1. Na2CuAsS4 (space group #121): HISS unit cell volume 366.5 Å³, number of formula units Z 2
2. Pt6CuTe (space group #225): r2SCAN+rVV10 unit cell volume (32 atoms) 496.3 Å³, volume per atom 15.51 Å³
3. InB7N8 (space group Amm2): PET-OMAD-S+D3(BJ) (machine-learned potential) unit cell volume (32 atoms) 317.3 Å³
4. Si: GGA-PBE unit cell volume (8 atoms) 163.5 Å³
5. LuSF (space group P4/nmm): MS-B86bl unit cell volume 93.29 Å³, number of atoms in the cell 6
6. HfNiRhZn (space group I-4m2): r2SCAN meta-GGA unit cell volume (Z = 2) 115.3 Å³
7. CsSbB2O6 (space group #9): r2SCAN+rVV10 unit cell volume 531.2 Å³, number of atoms in the cell 40
8. HfPtSi (space group #186): r2SCAN+rVV10 unit cell volume 100.2 Å³, number of formula units Z 2, volume per atom 16.70 Å³
9. NaFeO2 (space group C2/m): SevenNet-0 (machine-learned potential) (remark: doubtful) unit cell volume 87.96 Å³, number of formula units Z 2, volume per atom 10.99 Å³
10. Ti2MoC (space group #12): HISS unit cell volume 103.6 Å³, number of atoms in the cell 8
11. Y4Zn3Sn (space group R-3m): r2SCAN meta-GGA unit cell volume (hexagonal axes) 567.6 Å³, number of formula units Z 3, volume per atom 23.65 Å³
12. RbTlTe (space group #160): PET-OMAD-S (machine-learned potential) unit cell volume (hexagonal axes) 373.9 Å³, number of formula units Z 3
13. Mn2Fe4CoNi (space group #99): r2SCAN meta-GGA unit cell volume 96.51 Å³, number of atoms in the cell 8
14. YNi2GeSb (space group #107): DFT-LDA unit cell volume (10 atoms) 168.5 Å³
15. SrZnOTe (space group #186): SevenNet-l3i5 (machine-learned potential) unit cell volume (Z = 2) 191.7 Å³
16. BaLaAgS3 (space group Cmcm): SevenNet-l3i5 (machine-learned potential) unit cell volume 641.9 Å³, number of atoms in the cell 24
17. NbPdAl (space group #107): r2SCAN meta-GGA unit cell volume (6 atoms) 92.95 Å³, volume per atom 15.49 Å³
18. MnC2O5 (space group #43): GGA-PBE unit cell volume (Z = 8) 1363 Å³
19. MnRhNiAl (space group #47): r2SCAN meta-GGA unit cell volume 51.71 Å³, number of formula units Z 1, volume per atom 12.93 Å³
20. PbBe3O4 (space group #190): GGA-PBE unit cell volume 169.8 Å³, number of atoms in the cell 16, volume per atom 10.61 Å³
21. CaCuGe2O6 (space group #15): r2SCAN meta-GGA unit cell volume 477.6 Å³, number of atoms in the cell 40, volume per atom 11.94 Å³
22. BaTiO3 (space group Amm2): GGA-PBEsol unit cell volume 127.8 Å³, number of formula units Z 2
23. LiSbO3 (space group Pnna): r2SCAN meta-GGA unit cell volume (20 atoms) 216.8 Å³
24. AuRhO2 (space group #166): HSE06 hybrid DFT unit cell volume (hexagonal axes) 151.3 Å³, number of formula units Z 3